Simulation summary

Compound; Symmetry; Method; Result
YNi2; Fd-3m; r2SCAN; volume of the conventional unit cell (24 atoms) 361.2 Å³
WHf3S8 (tungsten hafnium sulfide); P-6m2; rVV10; "volume of the conventional unit cell 258.3 Å³; number of formula units Z 1"
Pd; I4/mmm; EAM (force field); "unit cell volume (2 atoms) 30.13 Å³; volume per atom 15.07 Å³"
ReMoO6 (rhenium molybdenum oxide); P4/mmm; PBEsol; unit-cell volume (Z = 1) 107.0 Å³
PbS3Se2Zn4; Imm2; PET-OMat-S (machine-learned potential); "unit cell volume (Z = 2) 482.9 Å³; volume per atom 24.14 Å³"
Cu2MgS2SiTe2; Fmm2; HSE06; unit cell volume (Z = 4) 737.3 Å³
ZrFe4Au; F-43m; PBEsol; unit cell volume (24 atoms) 317.9 Å³
Nb2Co3Pt2; C2/m; r2SCAN; "unit-cell volume 194.9 Å³; number of atoms in the cell 14"
LiCdIn2Br5 (lithium cadmium indium bromide); Cmc2_1; r2SCAN+rVV10; "volume of the unit cell (Z = 4) 1050 Å³; volume per atom 29.18 Å³"
TiPtSi (titanium platinum silicide); P6_3mc; TPSS; "volume of the unit cell 90.77 Å³; number of atoms in the cell 6"
SrCa6Mg intermetallic; R-3m; r2SCAN; "volume of the unit cell (hexagonal axes) 1015 Å³; number of formula units Z 3"
SrLaPt intermetallic; Pmmn; r2SCAN+rVV10; "cell volume 219.4 Å³; number of formula units Z 2"
Sr2SnS3 (strontium tin sulfide); C2/m; SevenNet-l3i5 (machine-learned potential); "unit cell volume 658.4 Å³; number of atoms in the cell 24; volume per atom 27.43 Å³"
Ag8O3S; P-42m; PBEsol; "conventional cell volume (Z = 1) 227.2 Å³; volume per atom 18.93 Å³"
Ru4CoAl5 intermetallic; P4/mmm; r2SCAN; cell volume (10 atoms) 129.1 Å³
Y4S3O4; Amm2; r2SCAN; conventional cell volume (Z = 2) 371.8 Å³